Computed values

With DFT-r2SCAN, we obtain for B1 Co1 Ta1 (Pnma, no. 62) a unit-cell volume of 129.1 Å³ and a number of atoms in the cell of 12.

Calculations on C6 Ca1 Mg1 N6 O6 Sr1 (R3, no. 146) with DFT-HSE06 yield a volume of the unit cell (hexagonal axes) of 658.3 Å³ and a number of formula units Z of 3.

With r²SCAN+D3(BJ), we obtain for GeZr4S3Se7 (P3m1) a unit cell volume of 362.0 Å³ and a number of formula units Z of 1.

Calculations on Au1 Cs3 Te2 (R-3c, no. 167) with r²SCAN+rVV10 yield a unit cell volume (hexagonal axes, 36 atoms) of 1824 Å³.

With DFT-r2SCAN, we obtain for Pt1 Rh7 (Immm, no. 71) a unit cell volume of 222.5 Å³ and a number of formula units Z of 2.

Calculations on L12 AgCu3 with EAM (force field) yield a volume of the conventional unit cell (Z = 1) of 54.16 Å³.

With r²SCAN+rVV10, we obtain for Bi1 Cl6 Fr1 Pb1 (P312, no. 149) a unit cell volume of 347.4 Å³ and a number of formula units Z of 1.

With PBE+U, we obtain for TaMn3B4O12 (R32) a cell volume (hexagonal axes) of 630.0 Å³ and a number of formula units Z of 3.